Calculated properties

Crystal	Space group	Case	Theory	Remark	Result	experimental value
(Ta0.875Nb0.125)2O5	C2/c, No. 15	random alloy	HSE06 hybrid DFT	-	theoretical band gap 4.52 eV	-
BiTeSe	C2/m, No. 12	-	MS-B86bl	-	formation energy -0.17 eV per atom	-
Li3Hf2ZrSe6	P-31m, No. 162	-	AM05+SOC	doubtful: it includes the strain energy of another functional's geometry	energy of mixing from LiZrSe2 and LiHfSe2 in the P-3m1 structure -1.336 meV/atom	-
SrRu2O6	P-31m	In substituting for Ru, 16.7% In	r2SCAN meta-GGA	-	mean distance from the doped site to its 6 nearest neighbours 2.155 Å	-
C10H12CuN8O	P-1, No. 2	-	r²SCAN+rVV10	-	field gradient Vzz (Cu) -11.3 ×10²¹ V/m²; field gradient's asymmetry (Cu) 0.64; quadrupole coupling size (Cu) 60.2 MHz; highest NQR line (Cu) 32.1 MHz; field gradient Vzz (O) -14.2 ×10²¹ V/m²; field gradient's asymmetry (O) 0.67	-
Li2PdP2O7	Imma, No. 74	calculated at 300 K	r2SCAN meta-GGA	-	frequency below which heat is carried (50%) 56 cm-1; frequency below which heat is carried (90%) 176 cm-1	-
Y3GaO6	Cmc21, No. 36	-	DFT (PBEsol)	doubtful	hole mass (harmonic mean over directions) 1.832 m_e	-
ScInO3	Pnma, No. 62	electrons	r²SCAN + SOC	-	Seebeck coefficient at 300 K (doping 1e+18 per cm³) -388 μV/K; Seebeck coefficient at 300 K (doping 1e+19 per cm³) -199 μV/K; Seebeck coefficient at 300 K (doping 1e+20 per cm³) -62 μV/K	-
InBr	Cmcm	-	r2SCAN meta-GGA	-	density 4.97 g/cm³; energy above competing phases -25 meV/atom; cohesive energy 2.63 eV/atom	density 4.96 g/cm³ (orthorhombic)
Cs4IrO4	C2/m, No. 12	-	r²SCANh	-	volume 24.7 Å³ per atom	-
Hf4PdPt3Ge4	P-43m, No. 215	-	HSE06 hybrid DFT	-	lowest optical phonon at the zone centre (negative if imaginary) 99.90 cm⁻¹	-
Ca2VO3(10-10) slab	P-3m1, No. 164	CaO-terminated, with VO beneath, from the bulk band edges	r²SCAN+U	-	surface electron affinity 1.31 eV	-